Calculated properties

CaIrF5 (C2/c)
functional: r2SCAN with spin–orbit coupling
spin splitting of the valence band: 0.00 meV
valence-band spin-splitting coefficient α: 0.00 eV Å
conduction-band spin splitting Δ$_c$: 0.00 meV
conduction band spin splitting parameter α$_c$: 0.00 eV Å

tribarium diantimonide (No. 122)
functional: r2SCAN with spin–orbit coupling
spin splitting of the valence band: 0.00 meV
conduction-band spin splitting Δ$_c$: 0.00 meV

Na$_4$ZnTeO$_6$ (No. 5)
functional: r2SCAN with spin–orbit coupling
spin splitting of the valence band: 9 meV
conduction-band spin splitting Δ$_c$: 0.00 meV

Rb$_2$Au$_2$P$_2$S$_6$ (No. 12)
functional: r2SCAN with spin–orbit coupling
spin splitting of the valence band: 0.00 meV
valence-band spin-splitting coefficient α: 0.00 eV Å
conduction-band spin splitting Δ$_c$: 0.00 meV
conduction band spin splitting parameter α$_c$: 0.00 eV Å

KSbSe2 (P-1)
functional: r2SCAN with spin–orbit coupling
spin splitting of the valence band: 0.00 meV
valence-band spin-splitting coefficient α: 0.00 eV Å
conduction-band spin splitting Δ$_c$: 0.00 meV
conduction band spin splitting parameter α$_c$: 0.00 eV Å

Na8SnP4 (Fd-3m)
functional: r2SCAN with spin–orbit coupling
spin splitting of the valence band: 0.00 meV
valence-band spin-splitting coefficient α: 0.00 eV Å
conduction-band spin splitting Δ$_c$: 0.00 meV
conduction band spin splitting parameter α$_c$: 0.00 eV Å

C$_9$H$_6$O$_7$Sr (No. 2)
functional: r2SCAN with spin–orbit coupling
spin splitting of the valence band: 0.00 meV
valence-band spin-splitting coefficient α: 0.00 eV Å
conduction-band spin splitting Δ$_c$: 0.00 meV
conduction band spin splitting parameter α$_c$: 0.00 eV Å

LiLuP$_2$S$_6$ (No. 15)
functional: r2SCAN with spin–orbit coupling
spin splitting of the valence band: 0.00 meV
valence-band spin-splitting coefficient α: 0.00 eV Å
conduction-band spin splitting Δ$_c$: 0.00 meV
conduction band spin splitting parameter α$_c$: 0.00 eV Å